First-principles data

* Na2HgPb (Cmcm): DFT-r2SCAN absorption cross section per unit volume of a small sphere in water from 400 to 700 nm 18 μm²/μm³, absorption cross section per unit volume of a small sphere in water from 700 to 1350 nm 3.5 μm²/μm³
* orthorhombic BaYbMgAs2 (Cmc2_1): r2SCAN+rVV10 absorption cross section per unit volume of a small sphere in water from 400 to 700 nm 6.6 μm²/μm³, absorption cross section per unit volume of a small sphere in water from 700 to 1350 nm 3.1 μm²/μm³